At the r2SCAN+rVV10 level, HfPt2 in Cmcm, #63 shows a volume of the unit cell (12 atoms) of 203.9 Å³ and a volume per atom of 16.99 Å³.
At the r2SCAN level, W3Ni3C in Fd-3m shows a volume of the unit cell (112 atoms) of 1332 Å³.
At the r2SCAN+rVV10 level, Cs4SnSiP4 in C2, #5 shows a volume of the unit cell of 684.4 Å³ and a number of formula units Z of 2.
At the LDA level, GaAlPAs in P3m1, #156 shows a volume of the unit cell of 169.4 Å³ and a number of formula units Z of 2.
At the r2SCAN level, Ta2WIr in Fm-3m, #225 shows a volume of the unit cell (Z = 4) of 262.2 Å³.
According to PBEsol, Ca3Fe2O5 in Immm (remark: doubtful) has a volume of the unit cell of 233.2 Å³ and a number of formula units Z of 2.
According to r2SCAN, Na6O(SO4)2 in Fm-3m, #225 has a volume of the unit cell (Z = 4) of 892.8 Å³.
At the HSEsol+SOC level, TiMo2Al2 in P4/mbm, #127 shows a volume of the unit cell (10 atoms) of 150.0 Å³ and a volume per atom of 15.00 Å³.